Q: What does PBEsol give for YIrCoO6 [P312] (remark: not the ground state)?
A: The crystal density is 6.982 g/cm3, the average distance from each atom to its closest neighbor is 1.920 Å, the unit-cell parameter a is 4.991 Å, the length of lattice vector c is 4.807 Å and the average distance from the Y site to its 6 nearest neighbors is 2.270 Å.

Q: What does HSE06 with spin–orbit coupling give for valence-band holes in CuScHfS4 [Imma]?
A: The peak thermoelectric power factor per relaxation time at 300 K is 11 ×10¹⁰ W/(m K² s), the peak thermoelectric power factor per relaxation time at 600 K is 31 ×10¹⁰ W/(m K² s) and the peak thermoelectric power factor per relaxation time at 900 K is 53 ×10¹⁰ W/(m K² s).

Q: What does r²SCAN shifted to the HSE06 gap give for Na4Li2SnO5 [I4mm]?
A: The n_∞ is 1.71, the high-frequency dielectric constant ε_∞ is 2.91, the 589 nm refractive index is 1.74, the birefringence in the long-wavelength limit is 0.031, the optical birefringence at 589 nm is 0.036 and the Abbe no. is 30.

Task: estimate the r²SCAN+rVV10 with HSE06 band edges result for the MgTe2(100)/hexagonal CdS(11-20) interface.
Answer: VBO (MgTe2 − CdS) 1.05 eV and CBO (MgTe2 − CdS) 0.60 eV

Q: What does r2SCAN give for ThInH [Cmcm]?
A: The ε_2^inter(0.5 eV) is 48, the ε_2^inter(0.75 eV) is 46, the ε_2^inter(1 eV) is 37, the ε_2^inter(1.25 eV) is 29, the ε_2^inter(1.5 eV) is 28 and the ε_2^inter(2 eV) is 19.

Task: estimate the r²SCAN+rVV10 result for CsAuSiSe3 [C2/m].
Answer: mean net atomic charge of Cs from Bader analysis 0.83 e, mean net atomic charge of Au from Bader analysis -0.09 e, mean net atomic charge of Si from Bader analysis 2.22 e and mean net atomic charge of Se from Bader analysis -0.98 e

Task: estimate the LAK result for Mo5Ge3 [P63/mcm].
Answer: E_f 0.02 eV atom⁻¹

Task: estimate the r²SCAN+rVV10 result for amorphous Ta87La7Hf6 oxide (remark: a learned potential made the glass).
Answer: mean Born charge of Hf 5.40 e, mean Born charge of La 4.57 e, mean Born charge of O -2.49 e and mean Born charge of Ta 6.11 e

Task: estimate the r²SCAN+U+rVV10 result for Na3Tl3CrBr8 [C2/m].
Answer: ΔE_hull 45 meV/atom, crystal density 4.85 g/cm3 and SOC-corrected formation energy -1.218 eV atom⁻¹

Q: What does r2SCAN give for Hf5Fe6Al [Immm]?
A: The volume-normalised absorption cross-section of a small spherical particle in water over 400–700 nm is 8.9 μm²/μm³ and the volume-normalised absorption cross-section of a small spherical particle in water over 700–1350 nm is 3.2 μm²/μm³.

Q: What does r²SCAN+U give for the (010) surface of In2V2O7 [Cm] (ending in In over 2 O, from the bulk band edges)?
A: The E_vac − E_VBM is 5.29 eV.

Q: What does r2SCAN give for Hf4GaC3 [P63/mmc]?
A: The Hf 5d projected DOS at the Fermi level (states/eV per Hf atom) is 0.22, the Ga 4s projected DOS at the Fermi level (states/eV per Ga atom) is 0.020, the Ga 4p projected DOS at the Fermi level (states/eV per Ga atom) is 0.15 and the C 2p projected DOS at the Fermi level (states/eV per C atom) is 0.031.

Task: estimate the PBEsol result for NbMn4P2 [P42/mnm].
Answer: computed bandgap 0.00 eV

Task: estimate the r2SCAN result for ScTiFeCo [F-43m].
Answer: bare Drude plasma energy 3.74 eV, lowest plasmon energy 14.73 eV, solar absorptance at zero transmittance 44 %, visible transmittance T_vis at a film thickness of 10 nm 19 % and average imaginary part of the interband relative permittivity (800–2500 nm) 31

Q: What does r2SCAN give for Pu5Si3 [I4/mcm]?
A: The real permittivity ε′ at 633 nm is 6.2 and the optical dielectric constant (imaginary part, 633 nm) is 20.

Task: estimate the r²SCAN+rVV10 result for ZrAtBr2 [Ama2].
Answer: total DOS at the Fermi energy calculated with SOC 0.14 per eV per atom